DFT results

[r2SCAN+U+rVV10] PbCdMn2Br8 (space group No. 10): formation energy per atom = -1.09 eV atom⁻¹
[r2SCAN] NbVB4 (space group No. 71): formation energy per atom = -0.73 eV atom⁻¹
[r2SCAN] HfTa2Si6 (space group No. 21): formation energy per atom = -0.47 eV atom⁻¹
[r2SCAN] Ni15Sb4As (space group No. 123): formation energy per atom = -0.09 eV atom⁻¹
[r2SCAN] SrIrO3 (space group No. 15): formation energy per atom = -1.79 eV atom⁻¹
[r2SCAN] Mg3Zr4N7 (space group No. 139): formation energy per atom = -1.64 eV atom⁻¹
[r2SCAN] Ca2Ag2In (space group Immm): formation energy per atom = -0.42 eV atom⁻¹
[OFR2] ScPt2Zn (space group No. 123) (remark: doubtful: it includes the strain energy of another functional's geometry): formation energy per atom = -0.97 eV atom⁻¹
[r2SCAN] K2SrCdCl6 (space group No. 225): formation energy per atom = -2.10 eV atom⁻¹
[HSE06+D3(BJ)] TiP4 (space group No. 65): formation energy per atom = -0.43 eV atom⁻¹
[r2SCAN] Ca2PdCu2 (space group No. 71): formation energy per atom = -0.33 eV atom⁻¹
[r2SCAN] Li2AgSn (space group Fm-3m): formation energy per atom = -0.28 eV atom⁻¹
[r2SCAN] W2Fe3Al2 (space group No. 160): formation energy per atom = 0.03 eV atom⁻¹
[LDA] YFe2Al10 (space group Cmcm): formation energy per atom = -0.38 eV atom⁻¹
[r2SCAN] Mg2GeSiN4 (space group No. 7): formation energy per atom = -1.05 eV atom⁻¹
[r2SCAN+U] CaCe3V4O16 (space group P-4m2): formation energy per atom = -3.12 eV atom⁻¹
[mBEEF] BaZrPt (space group No. 129): formation energy per atom = -0.78 eV atom⁻¹
[r2SCAN] Sc8NiZn2 (space group No. 12): formation energy per atom = -0.21 eV atom⁻¹
[r2SCAN] Na2Y3(TeO3)4Cl3 (space group No. 15): formation energy per atom = -2.23 eV atom⁻¹
[HSE06+D3] CaGa2Te2S2 (space group No. 166): formation energy per atom = -1.08 eV atom⁻¹
[r2SCAN] Th4N4ClF3 (space group No. 8): formation energy per atom = -2.90 eV atom⁻¹
[r2SCAN] spinel MgSc2Se4 (space group No. 227): formation energy per atom = -1.83 eV atom⁻¹
[r2SCAN] Zr3Co5B2 (space group No. 127): formation energy per atom = -0.41 eV atom⁻¹
[PBEsol] MgPd3Co2 (space group No. 164): formation energy per atom = -0.07 eV atom⁻¹